At the r²SCAN level, Sn (Im-3m) shows a net magnetic moment μ of 0.00 μB/atom.
At the r2SCAN+rVV10 level, C6H18Cl2N18O4Zn (P3) shows a hole mass parallel to the c-axis of 2.9 m₀.
At the r2SCAN+U level, CuCrTiO4 (Cm) shows a formation energy per atom of -2.37 eV atom⁻¹.
According to r²SCAN, Al4Rh2O9 (P-3c1) has a volume of 9.2 Å3/atom.
According to r2SCAN with spin–orbit coupling, VFe6Ge (P4/mmm) has an orbital moment μL of V for spins parallel to the c axis of -0.023 Bohr magnetons and a local orbital moment on V for spin quantisation along the a axis of -0.026 Bohr magnetons.
According to optB88-vdW, Zr4Ag3In (P4/mmm) has a DOS within ~0.2 eV of EF of 0.990 states/eV per atom.
At the r2SCAN with spin–orbit coupling level, Ba2InSbS5 (Cmc2_1) shows a σ/τ (undoped, 900 K) of 0.0011 ×10¹⁸ per Ω m s.
According to r²SCAN, Ca3In2P4 (Pnnm) (for T = 300 K) has a lattice thermal conductivity along the a axis of 1.5 W/mK, a b-axis lattice thermal conductivity of 1.4 W/mK and a κ_lat (c axis) of 2.8 W/mK.
According to r2SCAN+rVV10, NaLiNpBr6 (P-31c) has a separation of the two highest valence bands in the VBM spin channel of 0.01 eV.
At the r2SCAN+rVV10 level, Rb3Y2TiTe6 (C2/m) shows a volume of 35.2 Å3/atom.
According to r²SCAN, Ba3Ga2Si3 (Cmcm) has a N(EF) of 0.27 per eV per atom.
At the r2SCAN+rVV10 level, KTlZrTe3 (P2_1/m) shows a mean Bader basin volume V_Bader of K of 22.4 Å3, a mean Bader basin volume V_Bader of Tl of 30.9 Å3, a mean Bader basin volume V_Bader of Zr of 15.7 Å3 and a mean Bader basin volume V_Bader of Te of 44.6 Å3.